DFT results

formula, symmetry, case, theory, quadrupole splitting (Au) [mm/s]
BiAuLi2, F-43m, 197Au Mössbauer spectrum, r2SCAN, 0.00